DFT results

We ran HISS on MoGe (P213) and found that its calculated band gap is 0.00 eV.

When tetragonal HgEu2SeTe2 (I4/mmm, No. 139) is calculated with HSE06 (remark: doubtful: it relaxed to a cell whose proportions differ from the given one's by over 8%), the largest on-site spin moment is 6.927 μB.

When orthorhombic Ni2SbTe (Pbcm, No. 57) is calculated with r2SCAN, the number of electrons in occupied 3d states per Ni atom is 8.9, the EF-referenced center of mass of the occupied Ni 3d partial DOS is -2.14 eV, the number of electrons in occupied 5s states per Sb atom is 1.7, the EF-referenced center of mass of the occupied Sb 5s partial DOS is -9.93 eV, the number of electrons in occupied 5p states per Sb atom is 3.4 and the EF-referenced center of mass of the occupied Sb 5p partial DOS is -4.03 eV.

When monoclinic Co4FeCr3 (P2/m, No. 10) is calculated with PET-OMat-S (machine-learned potential), the bulk modulus K is 200 GPa.

When orthorhombic Zn2Ni5B2 (Cmce, No. 64) is calculated with r2SCAN, the interband ε2 averaged over 800–2500 nm is 44.

We ran r2SCAN+U on rhombohedral Cr3LiFr2F12 (R-3m, No. 166) and found that its Curie point temperature is 0.77 K, its magnetic ordering temperature in the mean-field approximation is 1.0 K, its TCW is 1.0 K, its magnon energy bandwidth is 0.32 meV, its spin-wave stiffness constant D is 1.4 meV Å² and its exchange stiffness constant is 0.02 pJ/m.

When Ta6TiRu (I4/mmm) is calculated with PET-MAD-S 1.6 (machine-learned potential), the lowest Γ-point phonon frequency excluding acoustic modes (imaginary reported as negative) is 96.25 cm^-1.

We ran r2SCAN on Dy3CuSiS7 (P63) (remark: 4f levels left out) and found that its slope of Eg versus pressure is -29.3 meV/GPa, its calculated dE_g/d ln V is 2.20 eV, its calculated direct-gap volume deformation potential aV is 1.70 eV and its bulk modulus is 75.1 GPa.

We ran r2SCAN on CuSbOTe (Pbcm) and found that its E_form is -0.53 eV/atom.

When a neutral H interstitial in Zn3SSe2 (P3m1) (36-atom cell) is calculated with BLYP (remark: doubtful: the moment doesn't fit the electron count, so bands are partly filled on this k-mesh), the total magnetization of the cell is 0.875 μB and the largest on-site spin moment is 0.307 μB.

When Ti2CCl2 MXene is calculated with r2SCAN+D3(BJ), the lowest Γ-point phonon frequency excluding acoustic modes (imaginary reported as negative) is 147.7 cm^-1.

We ran r2SCAN on BaCo2Ga3Al6 (P6/mmm) and found that its stiffness matrix element C11 is 174 GPa, its stiffness matrix element C12 is 58.4 GPa, its stiffness matrix element C13 is 43.8 GPa, its stiffness matrix element C33 is 170 GPa and its stiffness matrix element C44 is 72.7 GPa.

We ran r2SCAN on ZrPd3Au2 (Cmmm) and found that its ρλ along the worst axis is 36.2 ×10⁻¹⁶ Ω m².

We ran r2SCAN on a (11-20) film of BaAg2Al (about 11 Å thick (on the ordered crystal's own axes), with Li for the outermost Ag) and found that its electronic DOS in a window of about ±0.2 eV centered on the Fermi energy is 0.799 states/eV per atom.

When monoclinic AuAsO2 (C2, No. 5) is calculated with r2SCAN+rVV10, the bulk modulus K is 43 GPa.

When monoclinic Pr3AsS5Cl2 (Cc, No. 9) is calculated with HSE06 (remark: 4f levels left out), the calculated band gap is 3.13 eV.

When hexagonal GaCu2Ba (P6_3/mmc, No. 194) is calculated with r2SCAN, the dNN(Cu–Ga) is 2.49 angstrom and the dNN(Ba–Cu) is 3.16 angstrom.

When cubic ZrURa2O6 (Fm-3m, No. 225) is calculated with HSE06, the calculated lowest direct bandgap is 2.33 eV.

We ran r2SCAN on tetragonal AgSr3O4 (P4/mmm, No. 123) and found that its largest sphere-integrated spin magnetic moment is 0.43 μB.

We ran a model fitted to full electron-phonon transport (PBEsol, on bands fitted to HSE06's, with spin-orbit coupling) on defect chalcopyrite In2CdTe4 and found that its maximum n-type power factor (direction-averaged, from a model fitted to full matrix elements) is 9.9 μW/(cm K²).

We ran r2SCAN+rVV10 on amorphous Si47B34P19 oxide (remark: a learned potential made the glass; this method failed its lab check; its conductivities tend to be low) and found that its Allen–Feldman κ at 600 K is 0.907 W/m·K.

When H in an interstitial site at the interface of a ZrB2(0001) film with a GaN(0001) substrate (2.85×10¹⁴/cm²) is calculated with r2SCAN (remark: the cell has a built-in field; a lone dopant may differ; an idealized interface; this method failed its lab check on Si and Ge), the Schottky barrier height for electrons is 0.87 eV and the φB,p is 1.48 eV.

When monoclinic Zn2Cu6Si (C2/m, No. 12) is calculated with r2SCAN, the optical absorption per unit volume of a small spherical particle in water between 400 and 700 nm is 21 μm²/μm³ and the optical absorption per unit volume of a small spherical particle in water between 700 and 1350 nm is 2.3 μm²/μm³.

We ran r2SCAN on tetragonal GaRh2Ta2Sb (I-42d, No. 122) and found that its largest ωLO among the polar modes is 268 cm^-1.

We ran r2SCAN on a neutral O vacancy in TiGeO4 (Cmmm) (site 4h at 0.2 0 0.5, O-rich) and found that its E_f is 4.51 eV.

We ran PBEsol on orthorhombic V3CAs (Cmcm, No. 63) and found that its D_calc is 6.79 g/cm3, its energy above the lowest-energy combination of other phases is -3 meV atom⁻¹ and its DOS at EF is 0.76 per eV per atom.

We ran BEEF-vdW on tetragonal AlIr2MnY (I-4m2, No. 119) (remark: not the ground state) and found that its cell volume per atom is 18.2 Å³ per atom.

We ran HSE06+SOC on holes in BaMg2O3 (Immm) and found that its thermoelectric power (TEP) at 300 K with doping of 1e+18 per cubic centimetre is 514 uV/K, its thermoelectric power (TEP) at 300 K with doping of 1e+19 per cubic centimetre is 319 uV/K, its thermoelectric power (TEP) at 300 K with doping of 1e+20 per cubic centimetre is 146 uV/K and its thermoelectric power (TEP) at 300 K with doping of 1e+21 per cubic centimetre is 96 uV/K.

We ran r2SCAN+rVV10 with HSE06 band edges on SrTiO3(100) (Pm-3m) covered by MgO(100) (Fm-3m) (remark: this method missed its lab check) and found that its VBO (MgO − SrTiO3) is -0.34 eV. In the lab, the interface of MgO with SrTiO3 shows a valence band offset of 0 eV (in size).

When RbPbSbBr6 (P312) is calculated with r2SCAN+rVV10 shifted to the HSE06 gap, the lowest photon energy with direct absorption coefficient α_dir ≥ 1 μm⁻¹ is 3.48 eV, the calculated E_onset − Eg is 0.09 eV, the lowest photon energy with direct absorption coefficient α_dir ≥ 10 μm⁻¹ is 3.64 eV, the absorption coefficient at 589 nm from direct transitions is 0.00 per μm and the limiting efficiency of a 0.5-micrometre-thick solar cell based on the direct absorption spectrum is 1.4 %.

We ran HSE06 on C11H17Br2N3Zn (P-1) and found that its calculated band gap is 3.53 eV.

We ran r2SCAN on sulfur replacing carbon next to an interstitial hydrogen atom (S_C–H_i) in 4H-SiC (P6_3mc, No. 186) and found that its pair binding energy ((S_C–H_i) (q = +1) from S_C (q = +2) + H_i (q = -1), positive means attraction) is 1.64 eV.